First-principles data

r²SCAN+D4 gives 1T-CrTe2 (space group P-3m1) (remark: the magnetic order is undecided) a total spin moment per formula unit of 2.56 μB.